crystal & symmetry & case & method & result \\
\hline
open-framework silicon (Si24) & No. 63 & nitrogen on a lattice site, site 8f at 0 0.03 0.09, in the growth that favours it most & r2SCAN with HSE06 band edges & E$_f$(q = +1, E$_F$ = E$_{VBM}$) 3.04 eV; E$_f$(q = 0, E$_F$ = E$_{VBM}$) 3.69 eV; E$_f$(q = -1, E$_F$ = E$_{VBM}$) 4.38 eV \\
tetragonal La$_2$TiPd$_3$As$_4$ & No. 115 & - & DFT-r2SCAN & density of states at the Fermi energy 0.43 per eV per atom \\
monoclinic MnN$_2$O$_2$ & No. 11 & - & r2SCAN+rVV10 & elastic stiffness constant C$_{44}$ 3.1 GPa; elastic stiffness constant C$_{55}$ 0.6 GPa; elastic stiffness constant C$_{66}$ 61.4 GPa; elastic stiffness constant C$_{15}$ -0.2 GPa; elastic stiffness constant C$_{25}$ 0.1 GPa; elastic stiffness constant C$_{35}$ 0.0 GPa \\
wurtzite ZnTe & P63mc & +1.2% shear strain between [11-20] and [0001] & DFT-r2SCAN & strain energy per atom 0.268 meV/atom; shearing stress 0.251 GPa \\